Calculated properties

HSE06 hybrid DFT gives TaBa4P4 in #137 a theoretical electronic band gap of 0.00 eV.

r2SCAN+rVV10 gives CrFr2As2 in #72 a mean Fr Bader volume of 44.5 Å3, a mean Cr Bader volume of 13.9 Å3 and a mean As Bader volume of 40.3 Å3.

r2SCAN meta-GGA gives Pd4Bi in Imma a ρλ product along the least favorable axis of 22.1 ×10⁻¹⁶ Ω m².

HSE06 hybrid DFT predicts that MnTaGe(10-10) in #189 (5.6 Å film) (remark: doubtful: it includes the strain energy of another functional's geometry) has a surface formation energy of 2.43 J m⁻².

r2SCAN meta-GGA predicts that Zn2MgSc2 in #127 (remark: metallic, and in good metals electrons carry most of the heat) has a Pugh ratio (K/G) of 1.58, a longitudinal sound velocity of 5.62 km/s, a transverse sound velocity of 3.30 km/s, an average speed of sound of 3.66 km/s, a Debye characteristic temperature of 403 K and a minimal lattice thermal conductivity (k_min) of 0.93 W/m-K.

r2SCAN meta-GGA gives Ag7Mg12Ba2 in #174 a mean Ba Bader volume of 30.0 Å3, a mean Mg Bader volume of 9.3 Å3 and a mean Ag Bader volume of 44.6 Å3.

HSE06 hybrid DFT gives In2ZnSiAs4 in #82 an E_form of -0.29 eV/atom.

r2SCAN meta-GGA gives Cu6MgSi2 in #123 an optical dielectric constant (real part, 633 nm) of -9.8 and an ε2 at 633 nm of 13.

HSE06, with r2SCAN's spin-orbit correction gives CeCaAs2 in #166 (wavelength: 850, thickness: 1500, diameter: 20, bias: 2, gap: HSE06, bands: hse06) a theoretical absorber energy bandgap (Eg) in the photodiode of 1.03 eV.

r2SCAN meta-GGA predicts that Mo2BiCsO8 in #147 has a main component Vzz of the EFG tensor at Cs of -4.74 ×10²¹ V/m², an asymmetry parameter of the electric field gradient at Cs of 0.00, a size of the Cs NMR quadrupolar coupling CQ of 0.393 MHz, a maximum cesium nuclear quadrupole resonance (NQR) frequency of 0.084 MHz, a main component Vzz of the EFG tensor at Bi of -3.37 ×10²¹ V/m² and an asymmetry parameter of the electric field gradient at Bi of 0.00.

MS-B86bl predicts that AlScPAs in #160 (-1% biaxial strain in the (11-20) plane) has a volume of 24.8 Å³ per atom.

r2SCAN meta-GGA predicts that SnCSi6 in #8 has a theoretical density of 3.301 g/cm^3, an avg. NN distance rNN of 2.166 angstrom, a lattice constant a of 12.55 angstrom, a unit-cell parameter b of 3.731 angstrom, a c of 6.528 angstrom and a conventional unit cell angle β of 99.86 °.

r2SCAN meta-GGA gives AuAg6F12 in #2 a Curie–Weiss temperature of 154 K.

r2SCAN+rVV10 predicts that 1L-MoTe2 contacted by PdTe2 has an unrelaxed work of separation W_sep of 0.287 J m⁻², an interlayer spacing at the contact of 3.65 angstrom, a WF of the contact of 4.80 eV and a vacuum-level shift ΔE_vac upon sheet adsorption of -0.257 eV.

r2SCAN meta-GGA predicts that Fe2YSiC in #63 has a shear modulus μ of 83.0 GPa, a Young modulus of 209 GPa, a negative ratio of transverse to axial strain of 0.26, a theoretical density of 5.89 g/cm^3, a bulk modulus of elasticity of 142 GPa and an elastic anisotropy index Aᵁ of 0.56.

r2SCAN meta-GGA gives In2MgSr3 in #123 an In 5s PDOS per atom integrated over occupied states of 1.7, an occupied In 5s band center relative to the Fermi level of -5.15 eV, an In 5p PDOS per atom integrated over occupied states of 2.8 and an occupied In 5p band center relative to the Fermi level of -1.18 eV.